V2WBr12 in C2/m; r²SCAN+U+rVV10; average Bader charge of V: 1.62 e; average Bader charge of W: 2.12 e; average Bader charge of Br: -0.45 e